Simulation summary

## Al₃Pt₄MgSr₂ [P4̄m2, no. 115]
r2SCAN meta-GGA results
ε_2^inter(3 eV): 5.7
ε_2^inter(5 eV): 4.8

## PdZn3 [I4/mmm]
r2SCAN meta-GGA results
ε_2^inter(0.5 eV): 71
ε_2^inter(0.75 eV): 23
ε_2^inter(1 eV): 11
ε_2^inter(1.25 eV): 6.4
ε_2^inter(1.5 eV): 4.5
ε_2^inter(2 eV): 9.9

## Ag₅SF₅ [C2/m, no. 12]
r2SCAN meta-GGA results
ε_2^inter(3 eV): 0.61
ε_2^inter(5 eV): 2.6

## full-Heusler PbPd₂Y
r2SCAN meta-GGA results
ε_2^inter(3 eV): 10
ε_2^inter(5 eV): 9.6

## Ga₂Au₄MgY [R3̄m, no. 166]
r2SCAN meta-GGA results
ε_2^inter(0.5 eV): 102
ε_2^inter(0.75 eV): 72
ε_2^inter(1 eV): 53
ε_2^inter(1.25 eV): 35
ε_2^inter(1.5 eV): 21
ε_2^inter(2 eV): 11

## PtIr₂RhLa₆ [R3, no. 146]
r2SCAN meta-GGA results
ε_2^inter(3 eV): 14
ε_2^inter(5 eV): 8.3

## AlCuPt₂La [I4̄m2, no. 119]
r2SCAN meta-GGA results
ε_2^inter(0.5 eV): 59
ε_2^inter(0.75 eV): 62
ε_2^inter(1 eV): 54
ε_2^inter(1.25 eV): 22
ε_2^inter(1.5 eV): 16
ε_2^inter(2 eV): 14

## Mg5Rh6Si [Cmmm]
r2SCAN meta-GGA results
ε_2^inter(3 eV): 9.8
ε_2^inter(5 eV): 6.5